First-principles data

Task: estimate the r2SCAN result for CaPtBi in F-43m.
Answer: transparency bandwidth above the lowest plasmon energy 0.00 eV, hyperbolic window width ΔE 0.00 eV, chroma C* 14, CIELAB lightness 62, a* value 2 and b* component in CIE L*a*b* color space -14